Boltzmann equation in the hybrid HSE06 run on ZnMnSnN3 (space group C222), temperature: 300 finished: mean relative phonon linewidth at 300 K (BTE, HSE06) = 0.86 %, relative coherence contribution to the lattice thermal conductivity at 300 K (BTE, HSE06) = 0.94 %